Computed values

With r2SCAN+rVV10, we obtain for LiBaBi in #194 (for T = 600 K) a lattice heat conductivity of 1.3 W/m-K, a κ_lat without phonon-isotope scattering of 1.3 W/m-K, a phonon thermal conductivity for a grain size of 100 nm of 1.1 W/m-K, a lattice component of thermal diffusivity of 1.1 mm²/s, an isochoric heat capacity Cv of 1.24 MJ/(m³ K) and a heat-capacity-weighted anharmonic linewidth (% of frequency) of 2.9.
Calculations on Ag₂Ti(BF₄)F₇ in #81 with r2SCAN+rVV10 yield an average volume per atom of 13.4 Å³/atom.
With r²SCAN, we obtain for Mg₂Al₃VS₈ in #166 a shear modulus of 35.3 GPa, an elastic modulus (E) of 93.2 GPa, a ν of 0.32, a calculated density of 2.73 g cm⁻³, a bulk modulus of 86.7 GPa and a universal anisotropy index A^U of 1.5.
Calculations on BaPd₂Ga in #194 with r²SCAN yield a CIE 1976 lightness of 74, a colour parameter a* of 5, a yellowness (b*) of 2 and a C*_ab of 5.